Simulation summary

SiSn (P6_3mc, hexagonal) by GFN1-xTB (tight binding) => cell volume 110.0 Å³, number of formula units Z 2
BP (boron phosphide) (P6_3/mmc, hexagonal) by PBE+D3 => cell volume 40.37 Å³, number of atoms in the cell 4
pentlandite-type RuCo8S8 by r2SCAN => cell volume (68 atoms) 948.6 Å³
LuTiTaO6 (P21/c) by HSE06 => cell volume (36 atoms) 414.4 Å³, volume per atom 11.51 Å³